Calculations on AlPBr5Cl3 in R3 with r2SCAN+D4 yield a principal component of the electric field gradient at the chlorine nucleus of 32.53 10²¹ V/m², an EFG asymmetry parameter η at Cl of 0.02, a ³⁵Cl NQR frequency of 32.13 MHz and a ³⁵Cl NQCC of 64.26 MHz.